Calculated properties

Mn2N (space group P-31m) was studied in PBEsol, where its near-Fermi-level density of states (DOS, window half-width ≈ 0.2 eV) equals 0.928 states/eV per atom, its spin polarisation near the Fermi level equals 4.10 %, its VRH shear modulus G equals 111.1 GPa, its VRH Young's modulus equals 286.4 GPa, its C11 equals 343.3 GPa and its C12 equals 143.4 GPa.

Within SCAN, CoRuNi4Zn2C2 (space group I4/mmm) is found to have a near-Fermi-level density of states (DOS, window half-width ≈ 0.2 eV) of 0.513 states/eV per atom.

Within vdW-DF, Sc3PtCu2Al3 (space group P-62m) is found to have a near-Fermi-level density of states (DOS, window half-width ≈ 0.2 eV) of 0.578 states/eV per atom.

Within HSEsol, BaPtZn2Ge (space group I4mm) is found to have a near-Fermi-level density of states (DOS, window half-width ≈ 0.2 eV) of 0.351 states/eV per atom.

NiAuCu3In (space group P3m1) was studied in HSEsol, where its near-Fermi-level density of states (DOS, window half-width ≈ 0.2 eV) equals 0.304 states/eV per atom.

CoNi2Pd (space group P4/mmm) (at the lattice parameters of CoPt2Pd) was studied in WC, where its near-Fermi-level density of states (DOS, window half-width ≈ 0.2 eV) equals 1.327 states/eV per atom, its average Fermi velocity equals 2.742 10⁵ m/s, its spin polarisation near the Fermi level equals -69.11 % and its maximum spin magnetic moment on a single atom equals 1.917 Bohr magnetons.

Within rVV10, 6R-TaSe2 (space group R3m) ((0001) in-plane biaxial strain of +0.5%) is found to have a near-Fermi-level density of states (DOS, window half-width ≈ 0.2 eV) of 0.670 states/eV per atom, a ΔE vs. the undeformed cell of 0.588 meV per atom and an average in-plane stress (tensile positive) of 0.837 GPa.

Sc3CoPt2 (space group P4/mmm) was studied in PBEsol+SOC, where its near-Fermi-level density of states (DOS, window half-width ≈ 0.2 eV) equals 0.598 states/eV per atom, its maximum spin magnetic moment on a single atom equals 0.582 Bohr magnetons and its largest absolute orbital contribution to an atom's magnetic moment equals 0.039 Bohr magnetons.